Calculated properties

As1 Bi1 La1 Pd2 in P4/nmm, #129
functional: r2SCAN
Fermi-level DOS projected onto La 5d orbitals (per eV per La atom): 0.33
Fermi-level DOS projected onto La 4f orbitals (per eV per La atom): 0.10
Fermi-level DOS projected onto Pd 4d orbitals (per eV per Pd atom): 0.23
Fermi-level DOS projected onto Bi 6s orbitals (per eV per Bi atom): 0.028
Fermi-level DOS projected onto Bi 6p orbitals (per eV per Bi atom): 0.40
Fermi-level DOS projected onto As 4s orbitals (per eV per As atom): 0.029

Pa6P2Te3S in C2/m
functional: r2SCAN+rVV10
Fermi-level DOS projected onto Pa 6d orbitals (per eV per Pa atom): 0.59
Fermi-level DOS projected onto Pa 5f orbitals (per eV per Pa atom): 2.51
Fermi-level DOS projected onto P 3p orbitals (per eV per P atom): 0.033
Fermi-level DOS projected onto Te 5s orbitals (per eV per Te atom): 0.005
Fermi-level DOS projected onto Te 5p orbitals (per eV per Te atom): 0.021
Fermi-level DOS projected onto S 3p orbitals (per eV per S atom): 0.026